Simulation summary

When PSCl (space group Cc) is calculated with r²SCAN+D4, the total spin moment is 0.00 μB/formula unit.

We ran LDA on NiCuAg<sub>2</sub> (space group C2/m) and found that its total spin moment is 0.00 μB/formula unit.

When CsGaGeO<sub>4</sub> (space group P6<sub>3</sub>) is calculated with r²SCAN+rVV10, the total spin moment is 0.00 μB/formula unit.

We ran GGA-PBE on TlI-type SnS and found that its total spin moment is 0.00 μB/formula unit.

We ran GGA-PBEsol on Mn<sub>4</sub>CoNi<sub>15</sub> (space group P4/mmm) (remark: another spin order may be lower) and found that its total spin moment is 23.04 μB/formula unit.

When YTeI (space group C2/m) is calculated with r²SCAN+D4, the total spin moment is 0.00 μB/formula unit.

We ran r²SCAN on LuIr4B4 (space group P42/n) and found that its total spin moment is 0.00 μB/formula unit.

We ran r²SCAN on FeNi<sub>2</sub>As<sub>2</sub>O<sub>9</sub> (space group P1) and found that its total spin moment is 0.00 μB/formula unit.

When BaAlV<sub>2</sub>O<sub>8</sub> (space group P-3m1) is calculated with r²SCAN, the total spin moment is 1.00 μB/formula unit.

When Na<sub>2</sub>S<sub>3</sub> (space group C2/c) is calculated with r²SCAN+rVV10, the total spin moment is 0.00 μB/formula unit.

When CrCo5 (space group Amm2) is calculated with r²SCAN, the total spin moment is 5.71 μB/formula unit.

We ran r²SCAN on Pa<sub>2</sub>FeB<sub>10</sub> (space group Pbam) and found that its total spin moment is 0.00 μB/formula unit.